Calculated properties

formula	symmetry	functional	result
Cu2RhZn4	No. 65	r2SCAN	Im ε_inter at ħω = 3 eV 7.6; Im ε_inter at ħω = 5 eV 6.2
AgBa2In3Zn4	No. 115	r2SCAN	Im ε_inter at ħω = 0.5 eV 73; Im ε_inter at ħω = 0.75 eV 44; Im ε_inter at ħω = 1 eV 34; Im ε_inter at ħω = 1.25 eV 22; Im ε_inter at ħω = 1.5 eV 20; Im ε_inter at ħω = 2 eV 19
RuZn2Zr	No. 59	r2SCAN	Im ε_inter at ħω = 0.5 eV 46; Im ε_inter at ħω = 0.75 eV 33; Im ε_inter at ħω = 1 eV 19; Im ε_inter at ħω = 1.25 eV 19; Im ε_inter at ħω = 1.5 eV 21; Im ε_inter at ħω = 2 eV 26
Al11Ga9Zn4	No. 65	r2SCAN	Im ε_inter at ħω = 0.5 eV 312; Im ε_inter at ħω = 0.75 eV 165; Im ε_inter at ħω = 1 eV 93; Im ε_inter at ħω = 1.25 eV 61; Im ε_inter at ħω = 1.5 eV 39; Im ε_inter at ħω = 2 eV 28
Na3B20	Cmmm	r2SCAN	Im ε_inter at ħω = 3 eV 0.60; Im ε_inter at ħω = 5 eV 9.0
CuIn3Mg2	No. 63	r2SCAN	Im ε_inter at ħω = 0.5 eV 145; Im ε_inter at ħω = 0.75 eV 71; Im ε_inter at ħω = 1 eV 47; Im ε_inter at ħω = 1.25 eV 40; Im ε_inter at ħω = 1.5 eV 39; Im ε_inter at ħω = 2 eV 21
As2Ca2Sb	No. 127	r²SCAN+rVV10	Im ε_inter at ħω = 3 eV 8.0; Im ε_inter at ħω = 5 eV 7.9
Ag6Ge2Sr	No. 123	r2SCAN	Im ε_inter at ħω = 0.5 eV 37; Im ε_inter at ħω = 0.75 eV 35; Im ε_inter at ħω = 1 eV 31; Im ε_inter at ħω = 1.25 eV 24; Im ε_inter at ħω = 1.5 eV 19; Im ε_inter at ħω = 2 eV 14
La3MgIn12	P4/mmm	r2SCAN	Im ε_inter at ħω = 0.5 eV 80; Im ε_inter at ħω = 0.75 eV 88; Im ε_inter at ħω = 1 eV 72; Im ε_inter at ħω = 1.25 eV 53; Im ε_inter at ħω = 1.5 eV 40; Im ε_inter at ħω = 2 eV 22
GdSn3	No. 221	r2SCAN	Im ε_inter at ħω = 3 eV 13; Im ε_inter at ħω = 5 eV 7.3
La2Ir5Ge4	Fmmm	r2SCAN	Im ε_inter at ħω = 0.5 eV 80; Im ε_inter at ħω = 0.75 eV 32; Im ε_inter at ħω = 1 eV 16; Im ε_inter at ħω = 1.25 eV 15; Im ε_inter at ħω = 1.5 eV 17; Im ε_inter at ħω = 2 eV 15
AuBa2In	No. 11	r2SCAN	Im ε_inter at ħω = 0.5 eV 48; Im ε_inter at ħω = 0.75 eV 43; Im ε_inter at ħω = 1 eV 22; Im ε_inter at ħω = 1.25 eV 20; Im ε_inter at ħω = 1.5 eV 16; Im ε_inter at ħω = 2 eV 11
Zr3Te4S2	P3m1	r²SCAN+rVV10	Im ε_inter at ħω = 3 eV 5.1; Im ε_inter at ħω = 5 eV 10
InMnV6	No. 200	r2SCAN	Im ε_inter at ħω = 3 eV 20; Im ε_inter at ħω = 5 eV 7.3
BaNi5P3	Cmcm	r2SCAN	Im ε_inter at ħω = 3 eV 7.7; Im ε_inter at ħω = 5 eV 6.4
As3Ca2InRh4	No. 115	r2SCAN	Im ε_inter at ħω = 3 eV 7.3; Im ε_inter at ħω = 5 eV 6.9
Hf2Ir3Rh3	No. 47	r2SCAN	Im ε_inter at ħω = 3 eV 26; Im ε_inter at ħω = 5 eV 14
Al3CaPd3Y2	No. 38	r2SCAN	Im ε_inter at ħω = 0.5 eV 78; Im ε_inter at ħω = 0.75 eV 49; Im ε_inter at ħω = 1 eV 30; Im ε_inter at ħω = 1.25 eV 21; Im ε_inter at ħω = 1.5 eV 14; Im ε_inter at ħω = 2 eV 11
Pd12PtBi3	P4/mmm	r2SCAN	Im ε_inter at ħω = 3 eV 12; Im ε_inter at ħω = 5 eV 6.2
AsC2InZr4	No. 187	r2SCAN	Im ε_inter at ħω = 3 eV 12; Im ε_inter at ħω = 5 eV 9.1
Ga3InRh	No. 1	r2SCAN	Im ε_inter at ħω = 0.5 eV 60; Im ε_inter at ħω = 0.75 eV 46; Im ε_inter at ħω = 1 eV 46; Im ε_inter at ħω = 1.25 eV 41; Im ε_inter at ħω = 1.5 eV 32; Im ε_inter at ħω = 2 eV 23
MoRuV2	No. 225	r2SCAN	Im ε_inter at ħω = 0.5 eV 89; Im ε_inter at ħω = 0.75 eV 133; Im ε_inter at ħω = 1 eV 92; Im ε_inter at ħω = 1.25 eV 51; Im ε_inter at ħω = 1.5 eV 37; Im ε_inter at ħω = 2 eV 38
CoIrGaAl	F-43m	r2SCAN	Im ε_inter at ħω = 0.5 eV 33; Im ε_inter at ħω = 0.75 eV 21; Im ε_inter at ħω = 1 eV 20; Im ε_inter at ħω = 1.25 eV 19; Im ε_inter at ħω = 1.5 eV 23; Im ε_inter at ħω = 2 eV 19
NiRuZr4	No. 97	r2SCAN	Im ε_inter at ħω = 3 eV 16; Im ε_inter at ħω = 5 eV 8.6